Q: What does r²SCAN+rVV10 give for Sc₂TiO₅ (space group Cmcm)?
A: The V/N is 12.4 A^3/atom.

Task: estimate the r2SCAN result for BaInGe₂ (space group Pnma).
Answer: DOS at EF 0.42 per eV per atom

Task: estimate the AM05+U result for PbZn₃S₄ (space group P-43m).
Answer: average electron effective mass 0.34 m_0

Task: estimate the r²SCAN+rVV10 result for SrAgTaS4 (space group P21/m).
Answer: mean Bader atomic volume of silver 20.0 Å3, mean Bader atomic volume of strontium 19.1 Å3, mean Bader atomic volume of tantalum 13.7 Å3 and mean Bader atomic volume of sulfur 29.1 Å3

Q: What does r2SCAN give for Be₂CuGaTe₄ (space group I-42m)?
A: The unit cell dimension a is 5.848 Å and the lattice parameter c is 11.68 Å.

Q: What does rSCAN give for cubic perovskite BaFeO₃?
A: The density of states within about 0.2 eV of the Fermi energy is 0.135 states/eV per atom, the spin polarization near the Fermi level is 64.12 % and the maximum site-projected spin moment is 3.438 μB.

Task: estimate the r2SCAN result for fluorine in an interstitial site at the 4H-SiC(0001)/TiN(111) interface (0.76×10¹⁴ per cm²) (remark: the contact is strongly strained; the reference site may not be converged; an idealized interface; this method failed its lab check on Si and Ge).
Answer: ΔE_seg from 4H-SiC -1.54 eV and interface segregation energy with respect to a bulk-like site in TiN -1.32 eV

Q: What does r²SCAN+rVV10 give for Li₂YPuTe₄ (space group P2/m)?
A: The effective hole mass parallel to b is 0.30 m_0, the valence-band hole effective mass at an angle of 13° to c is 0.68 m_0 and the mh at 13° to the (100) plane normal is 3.7 m_0.

Q: What does HSE06 give for KTaN₂ (space group I-42d)?
A: The unit cell dimension a is 5.838 Å, the lattice parameter c is 8.673 Å, the density is 5.574 g/cm3, the average distance from each atom to its closest neighbor is 2.175 Å and the shortest interatomic contact is 1.930 Å.

Q: What does r2SCAN give for YPd₅P (space group P4/mmm)?
A: The real permittivity ε′ at 633 nm is 3.9 and the imaginary part of the dielectric function at 633 nm is 29.

Task: estimate the r2SCAN result for Mg₃PtAg₂ (space group P4/mmm).
Answer: V/N 17.2 A^3/atom

Task: estimate the optPBE-vdW result for Ag2InBS4 (space group I-4).
Answer: V/N 20.9 A^3/atom